[r2SCAN meta-GGA] ReBe2 (P63/mmc, #194): states at the Fermi level per eV per atom of its element (Re 5d) = 0.73